Calculated properties

| crystal | symmetry | system | method | remark | result |
|---|---|---|---|---|---|
| cubic barium disilicide | - | neutral silicon monovacancy (V_Si), Si-rich limit, 24-atom supercell | rev-vdW-DF2 | doubtful: it includes the strain energy of another functional's geometry | ΔE_f 0.98 eV |
| SrSn3Se4 | Pm | - | r2SCAN with spin–orbit coupling | The undoped crystal's own electrons and holes change the coefficient by 10 μV/K or more up to 10¹⁸ per cm³ at 900 K, and the second set's often at heavier doping and lower temperature too. Those values hang on the gap, and on giving electrons and holes the same relaxation time. r2SCAN usually makes a gap too narrow. HSE06 gives these bands a gap of 0.83 eV | Seebeck coefficient along the maximum-conductivity direction at zero doping and T = 600 K 55 uV/K; Seebeck coefficient along the maximum-conductivity direction at zero doping and T = 900 K 27 uV/K; thermoelectric power of the undoped crystal along its second-best conducting axis at 600 K 61 uV/K; zero-doping Seebeck coefficient at 600 K in the third most conductive principal direction -620 uV/K; zero-doping Seebeck coefficient at 900 K in the third most conductive principal direction -434 uV/K |
| Sc2CrCo3 | P63/mmc | - | DFT (r2SCAN) | - | intraband plasma frequency 2.62 eV; v_F,rms 2.18 ×10⁵ m/s; ρ·λ 17.4 ×10⁻¹⁶ Ω m²; lowest Drude plasma frequency 2.03 eV; largest principal plasma frequency 2.86 eV; figure of merit ρλ along the optimal transport axis 15.1 ×10⁻¹⁶ Ω m² |
| Al4P2AsSb | Pmm2 | - | PBE0-1/3 | - | calculated direct band gap 2.474 eV |
| Sn4TiS4Se6 | P3m1 | (0001) plane strained biaxially by +1.5% | rVV10 | without LO-TO splitting | ω_max(Γ) 297 cm⁻¹ |
| Hf2ZrSSe5 | Cm | - | HSE06+D3 | - | calculated direct band gap 2.023 eV |
| VNi7 | Fm-3m | - | DFT (LDA) | doubtful | minimum optical phonon frequency ω_min at the Γ point (imaginary modes negative) 111.6 cm⁻¹ |
| Mg10AlSi8AsP20 | I-4 | - | hybrid DFT (HSE06) | - | calculated energy band gap 1.98 eV |
| Al3VO6 | P21/m | - | r2SCAN+U | - | calculated energy band gap 1.61 eV |
| AlPS4 (aluminum thiophosphate) | P222 | mobile holes (h⁺) | HSE06 with spin–orbit coupling | - | thermopower S with 1e+18 carriers/cm³ at 900 K 708 uV/K; thermopower S with 1e+19 carriers/cm³ at 900 K 510 uV/K; thermopower S with 1e+20 carriers/cm³ at 900 K 313 uV/K; thermopower S with 1e+21 carriers/cm³ at 900 K 129 uV/K |
| AuTe2S | P-1 | - | r2SCAN+rVV10 | - | Au 5d PDOS at E_F (states/eV/Au atom) 0.12; Te 5s PDOS at E_F (states/eV/Te atom) 0.031; Te 5p PDOS at E_F (states/eV/Te atom) 0.35; S 3p PDOS at E_F (states/eV/S atom) 0.30 |
| alpha-alumina | - | nitrogen–nitrogen defect pair (N_O–N_O) | PBE0 | the host may rearrange around N_O–N_O(+3) | (+2/+3) charge transition level above the VBM 1.33 eV |